1. Mo3Al8(113) surface (No. 12), top layer Mo, then MoAl8: DFT (r2SCAN) work function Φ 4.42 eV
2. Sc4InSbO (Cmcm): DFT (r2SCAN) density of states at the Fermi level with spin-orbit coupling 0.52 per eV per atom
3. FeCo2PdN (No. 123): DFT (r2SCAN) computed Eg 0.00 eV
4. trigonal BaSi2 (No. 164): DFT (PBEsol) formation enthalpy -0.44 eV per atom [observed: BaSi2 (Pnma): formation enthalpy -36.6 kcal/mol (298 K)]
5. SnGeSe4 (No. 82), superlattice with a 1 + 1 repeat: DFT (r2SCAN) computed Eg 1.84 eV
6. K2CN2 (No. 12): r²SCAN+rVV10 calculated density 2.24 g cm⁻³, decomposition energy ΔEd (compound minus competing phases) -167 meV per atom, atomization energy per atom 4.46 eV per atom
7. Ca3WO6 (001) [P21/c]/BaTiO3 (100) [Amm2] heterojunction: r²SCAN+rVV10 with HSE06 band edges hole barrier from Ca3WO6 into BaTiO3 -0.429 eV, electron barrier from BaTiO3 into Ca3WO6 0.676 eV
8. Sc6C2O (No. 12): DFT (r2SCAN) Bader partial charge averaged over Sc sites 1.16 e, Bader partial charge averaged over C sites -2.39 e, Bader partial charge averaged over O sites -1.58 e
9. amorphous Si0.55Al0.45O0.851N0.616: r²SCAN+rVV10 (remark: a learned potential made the glass) mass density (ρ) 2.879 g cm⁻³, Young's modulus E 165.217 GPa, mean cation coordination number 4.123, avg. bond length 1.760 Å, formation energy per atom (E_form) -2.195 eV per atom
10. K8HBr3Cl4 (No. 166): r²SCAN+rVV10 number of 3p electrons per potassium atom in filled states 6.0, VBM-referenced center of mass of the occupied K 3p partial DOS -12.92 eV, number of 1s electrons per hydrogen atom in filled states 1.6, VBM-referenced center of mass of the occupied H 1s partial DOS -0.03 eV, number of 4p electrons per bromine atom in filled states 5.8, VBM-referenced center of mass of the occupied Br 4p partial DOS -2.08 eV
11. LiMn3S6 (P-3m1): r²SCAN+DMFT at 600 K with a fixed double counting DMFT magnetic-ion character of the band-edge states (lesser of the two edge values, 0 if there is no gap or a broad band defines it) 0.00 %
12. CaCuMg30O32 (No. 123): r²SCAN+U volume 9.4 Å^3/atom
13. KCrP2Se5S2 (C2): r²SCAN+rVV10 effective mass of electrons 5.30 m0
14. Ag4Al (No. 198): DFT (r2SCAN) absorption cross section per particle volume (C_abs/V) for a small sphere immersed in water, 400 to 700 nm 14 μm²/μm³, absorption cross section per particle volume (C_abs/V) for a small sphere immersed in water, 700 to 1350 nm 3.3 μm²/μm³
15. Y3Zn9Sn2 (Immm): DFT (r2SCAN) density of states at the Fermi level with spin-orbit coupling 0.36 per eV per atom
16. Li4PbFeO6 (No. 5): r²SCAN+U shifted to the HSE06 gap computed energy difference ΔE (absorption onset minus band gap) 0.13 eV, photon energy hν at the 10 per micron onset of direct absorption 2.78 eV, direct absorption coefficient at 589 nm 3.4 per μm, limiting efficiency of a 0.5-micrometre-thick solar cell based on the direct absorption spectrum 16.0 %
17. PuRhGa (No. 189): DFT (r2SCAN) number of 4s electrons per gallium atom in filled states 1.0, centroid of the occupied Ga 4s PDOS (EF = 0) -6.52 eV, number of 4p electrons per gallium atom in filled states 1.8, centroid of the occupied Ga 4p PDOS (EF = 0) -2.74 eV
18. Ba3GaSb3(110) surface (No. 62), top layer Ba, then Sb, Ba (out of BaSb), Sb (out of BaSb), Ga, Ba, Sb, Ba, Sb, Ba, Sb and Ga, from the bulk band edges: r²SCAN+rVV10 surface electron affinity χ 2.65 eV
19. TbMoO4Cl (No. 12): DFT (r2SCAN) volume 17.4 Å^3/atom
20. Fe3Rh4Ir (Pmma): DFT (r2SCAN) number of 3d electrons per iron atom in filled states 6.5, centroid of the occupied Fe 3d PDOS (EF = 0) -3.54 eV, number of 4d electrons per rhodium atom in filled states 8.3, centroid of the occupied Rh 4d PDOS (EF = 0) -3.00 eV, number of 5d electrons per iridium atom in filled states 7.9, centroid of the occupied Ir 5d PDOS (EF = 0) -3.53 eV
21. U2NiCdSn2 (P-6m2): PET-OMat-S (machine-learned potential) second-order elastic constant C44 60.16 GPa, Voigt-Reuss-Hill Poisson ratio ν_VRH 0.305, isotropic aggregate VP 3.418 km/s, transverse sound velocity vt of the polycrystalline aggregate 1.812 km/s, ΘD (elastic) 216.4 K
22. Ba2ZrNbO6 (No. 123): AM05 mean density of states in a window of roughly ±0.2 eV centred on EF 0.248 states/eV per atom
23. PdGe2(100) surface (No. 225), top layer Pd, then 2 Ge: DFT (r2SCAN) work function Φ 4.22 eV
24. C16H18CuO10 (No. 2): r²SCAN+rVV10 opposite-spin valence band edge below the VBM 0.27 eV, conduction band edge splitting ΔEc between spin channels 0.35 eV
25. SnSbSe4 (No. 10): r²SCAN+rVV10 5s-projected local density of states at the Fermi level per eV per tin atom 0.037, 5p-projected local density of states at the Fermi level per eV per tin atom 0.019, 5s-projected local density of states at the Fermi level per eV per antimony atom 0.43, 5p-projected local density of states at the Fermi level per eV per antimony atom 0.030, 4p-projected local density of states at the Fermi level per eV per selenium atom 0.40
26. Ca2MnPt3Ge4 (P-4m2), (001) surface, ending in Ca over Ge: DFT (r2SCAN) work function Φ 2.52 eV
27. RbMgP (No. 129): hybrid DFT (HSE06) computed Eg 2.29 eV
28. Tl2O2BrCl (No. 25): r²SCAN+rVV10 shifted to the HSE06 gap static refractive index n(0) 2.22, electronic dielectric constant 4.92, refractive index at 589 nm 2.47, long-wavelength birefringence 0.123, double refraction for 589 nm light 0.079, photon energy hν at the 1 per micron onset of direct absorption 2.05 eV
29. HfScNb2 (No. 35): DFT (r2SCAN) mean density of states in a window of roughly ±0.4 eV centred on EF 1.405 states/eV per atom
30. PtPb2 (No. 140): DFT (r2SCAN) ρλ along the worst axis 20.2 ×10⁻¹⁶ Ω m²
31. Ca3Ni2In2 (Pbcm): DFT (r2SCAN) plasma energy 1.93 eV, root-mean-square Fermi velocity 2.36 ×10⁵ m/s, ρ·λ 34.7 ×10⁻¹⁶ Ω m², minimum plasma frequency 1.38 eV, maximum Drude plasma frequency 2.36 eV, product of bulk resistivity and mean free path (ρ0λ) along the optimal axis 25.3 ×10⁻¹⁶ Ω m²
32. SrNi4Sn2 (No. 140): DFT (r2SCAN) free-carrier plasma energy without interband screening 3.41 eV, smallest principal value of unscreened ħω_p 3.13 eV, lowest plasmon energy 14.15 eV, LSPR quality factor −ε′/ε″ (λ = 633 nm) 0.11, percentage of solar radiation absorbed by an opaque slab 45 %, VLT (10 nm film) 42 %